First-principles data

compound & symmetry & functional & volume of the conventional unit cell [Å³] & number of atoms in the cell \\
\hline
cubic BaZrO3 & Pm-3m & AM05 & 73.57 & 5 \\